Calculations on BaMgCuAs₂ [I4̄m2, no. 119] with MACE-MPA-0 (machine-learned potential) yield a unit-cell volume (10 atoms) of 239.0 Å³.

Calculations on NaNdTiO4 [P4/nmm] with HSE06 hybrid DFT yield a unit cell volume (Z = 2) of 179.8 Å³ and a volume per atom of 12.84 Å³.

Calculations on BaCaPt8B2 [P6/mmm] with r2SCAN meta-GGA yield a cell volume of 200.8 Å³ and a number of formula units Z of 1.

Calculations on ZnMnSe₂ [P4̄m2, no. 115] with HSE06 hybrid DFT yield a unit cell volume (Z = 1) of 97.84 Å³.

Calculations on Cs4Pb2Cl4I3Br [Amm2] with PET-MAD-S 1.6 (machine-learned potential) yield a unit cell volume (28 atoms) of 1221 Å³ and a volume per atom of 43.62 Å³.

Calculations on MgGd3O [R-3m] with r2SCAN meta-GGA yield a unit cell volume (hexagonal axes, Z = 3) of 349.2 Å³.

With HSE06+D3, we obtain for CuBr-IV [P4/nmm, no. 129] a unit cell volume of 83.08 Å³ and a number of atoms in the cell of 4.

Calculations on Li2MgTiO4 [C2] with HSE06 hybrid DFT yield a unit cell volume (Z = 2) of 142.4 Å³ and a volume per atom of 8.900 Å³.

Calculations on LiCuClBr [P3m1, no. 156] with PET-MAD-S 1.6 (machine-learned potential) yield a cell volume V (Z = 1) of 85.63 Å³ and a volume per atom of 21.41 Å³.

Calculations on C₄H₆N₂S₂Sn [Pmmn, no. 59] with r2SCAN+D3(BJ) yield a cell volume V (30 atoms) of 407.8 Å³.

With HSE06 hybrid DFT, we obtain for Cu₂Se [Pn3̄m, no. 224] a unit cell volume of 144.2 Å³, a number of formula units Z of 2 and a volume per atom of 24.04 Å³.

With r2SCAN+D4, we obtain for TbB [R3̄m, no. 166] a volume of the conventional unit cell (hexagonal axes, 12 atoms) of 204.8 Å³ and a volume per atom of 17.07 Å³.